{"compound": "FeHfSi", "space_group": "Pnma", "method": "r2SCAN", "pressure shift rate of the highest-frequency vibrational mode [cm-1/GPa]": 3.6, "mode Grüneisen parameter γ of the highest optical phonon": 1.51, "lowest mode gamma of vibrations at 50 cm-1 or higher": 1.3, "incompressibility [GPa]": 164}
{"compound": "RuMgAs", "space_group": "P-62m", "method": "r2SCAN", "volume-specific absorption cross-section σ_abs/V of a small sphere in H₂O (400–700 nm) [μm²/μm³]": 17, "volume-specific absorption cross-section σ_abs/V of a small sphere in H₂O (700–1350 nm) [μm²/μm³]": 5.6}
{"compound": "GaAgPd6", "space_group": "P4/mmm", "method": "r2SCAN", "R at λ = 450 nm [%]": 58, "R at λ = 550 nm [%]": 62, "R at λ = 633 nm [%]": 64, "R at λ = 650 nm [%]": 64}
{"compound": "Ti2TaPt3", "space_group": "Imma", "method": "HISS", "mean density of states in a window of roughly ±0.4 eV centred on E_F [states/eV per atom]": 0.502}
{"compound": "FeGeF6", "space_group": "P-1", "method": "r2SCAN+U", "11 component of the elastic stiffness tensor in Voigt notation [GPa]": 60.6, "12 component of the elastic stiffness tensor in Voigt notation [GPa]": -4.4, "13 component of the elastic stiffness tensor in Voigt notation [GPa]": 26.1, "22 component of the elastic stiffness tensor in Voigt notation [GPa]": 59.5, "23 component of the elastic stiffness tensor in Voigt notation [GPa]": 32.9, "33 component of the elastic stiffness tensor in Voigt notation [GPa]": 92.3}
{"compound": "Ni2MgO4 (110) surface", "space_group": "I4_1/a", "system": "terminated by half a layer of Mg over O, from the bulk band edges", "method": "HSE06", "surface EA [eV]": 4.23}
{"compound": "SiCl3", "space_group": "R-3", "system": "under 1 GPa pressure", "method": "HSE06+BSE", "binding energy E_bind of the lowest momentum-direct exciton [eV]": 1.796, "energy of the first bright exciton [eV]": 4.676, "strong-absorption onset (α = 10 μm⁻¹) [eV]": 4.819, "R(589 nm) [%]": 8.725, "refractive index at a wavelength of 589 nm": 1.838}
{"compound": "wurtzite zinc selenide", "method": "r2SCAN", "average static dielectric constant": 9.2, "mean polar phonon frequency [meV]": 31, "average phonon energy ⟨ħω⟩ [meV]": 19, "experiment": "ZnSe (F-43m): static permittivity 9.2 (300 K)"}
{"compound": "Ir4Sb3AsSe4", "space_group": "R3", "method": "SCAN", "remark": "doubtful: it includes the strain energy of another functional's geometry", "formation energy per atom [eV atom⁻¹]": -0.51}
{"compound": "Mg3SeS2", "space_group": "P-3m1", "method": "r2SCAN+rVV10", "modulus of rigidity [GPa]": 55, "elastic modulus (E) [GPa]": 132}
{"compound": "Ir2La4F", "space_group": "Fd-3m", "method": "r2SCAN", "formation energy per atom [eV atom⁻¹]": -1.41}
{"compound": "PbCl2-type calcium fluoride", "system": "Rh atom occupying a Ca lattice site (Rh_{Ca}), 1/8 substitution", "method": "r2SCAN-L", "net spin magnetisation per cell [Bohr magnetons]": 3, "maximum atom-resolved spin moment [Bohr magnetons]": 2.511}
{"compound": "Bi2CaBa3O9", "space_group": "P-3m1", "method": "r2SCAN with spin–orbit coupling", "remark": "The undoped crystal's own electrons and holes change the coefficient by 10 μV/K or more up to 10¹⁹ per cm³ at 600 K and up to 10²⁰ at 900 K, and the second set's often at heavier doping and lower temperature too. Those values, of which some even have their sign reversed, hang on the gap, and on giving electrons and holes the same relaxation time. r2SCAN usually makes a gap too narrow. HSE06 gives these bands a gap of 1.38 eV", "300 K thermoelectric power (TEP) without doping [μV K⁻¹]": -690, "600 K thermoelectric power (TEP) without doping [μV K⁻¹]": -336, "900 K thermoelectric power (TEP) without doping [μV K⁻¹]": -228}
{"compound": "GaAl7O12", "space_group": "R-3", "system": "Mg on Al's site, site 18f at 0.0 0.5 0.15", "method": "HSE06", "remark": "further charges may be stable", "(+/0) CTL above the VBM [eV]": 0.55, "donor ionization energy (+/0) [eV]": 6.90, "acceptor ionization energy (0/−) [eV]": 0.75, "(0/−) CTL below the CBM [eV]": 6.70}
{"compound": "Ta0.5Cr1.5AlC", "space_group": "P63/mmc", "system": "random alloy", "method": "r2SCAN", "formation energy per atom [eV atom⁻¹]": -0.19}
{"compound": "TiO", "space_group": "Fm-3m", "method": "PBEsol", "K_0 [GPa]": 251}
{"compound": "hcp aluminum", "space_group": "P6_3/mmc", "system": "uniaxially strained by +0.8% along [0001]", "method": "GW (G0W0 from PBEsol)", "calculated bandgap [eV]": 0.00, "experiment": "unstrained Al (Fm-3m): band gap 0 eV (a metal, no gap)"}
{"compound": "Al3ScO6", "space_group": "Ia-3", "method": "r2SCAN", "mean atomic volume [Å3/atom]": 9.5}
{"compound": "Ta4CaSe8", "space_group": "R-3m", "method": "r2SCAN", "lightness (L*)": 62, "redness (a*)": 17, "CIELAB b*": 21, "chroma C*": 27}
{"compound": "Co8CrZr3", "space_group": "R3m", "method": "r2SCAN", "orbital-resolved DOS at E_F for Zr 4d (eV⁻¹ per Zr atom)": 0.62, "orbital-resolved DOS at E_F for Cr 3d (eV⁻¹ per Cr atom)": 0.44, "orbital-resolved DOS at E_F for Co 3d (eV⁻¹ per Co atom)": 1.06}
{"compound": "TcNi4Mg14LiO20", "space_group": "P-1", "method": "r2SCAN+U", "calculated bandgap [eV]": 0.52}
{"compound": "ScYInGa", "space_group": "P4mm", "method": "PBEsol", "K_0 [GPa]": 72}
{"compound": "UPH", "space_group": "P-6m2", "method": "r2SCAN", "mean U Bader volume [Å^3]": 18.8, "mean P Bader volume [Å^3]": 22.9, "mean H Bader volume [Å^3]": 6.1}
{"compound": "SnNH3IF", "space_group": "P1", "method": "rev-vdW-DF2", "mean atomic volume [Å3/atom]": 17.4}